With r²SCAN+rVV10, we obtain for a (010) slab of potassium manganese vanadium oxide K2MnV2O7 (space group C2/c) a surface energy of 0.60 J/m^2.
With DFT-HSE06, we obtain for Se on Sb's site in orthorhombic BiSbSe3 (space group Pnma) a charge-state transition level (1+/0) referenced to the VBM of 0.79 eV, a charge-state transition level (1+/0) under the CBM of 0.55 eV, a charge-state transition level (0/1-) referenced to the VBM of 0.91 eV and a charge-state transition level (0/1-) under the CBM of 0.43 eV.
With DFT-r2SCAN, we obtain for Cu2ZnSiSe4 (space group I-4) a refractive index n⊥ for polarisation normal to c of 2.895 and a refractive index for polarisation parallel to the c-axis of 2.885.
With DFT-HSE06, we obtain for the barium gadolinium scandium sulfide Ba3GdScS6 (space group R-3c) a computed energy band gap of 2.87 eV.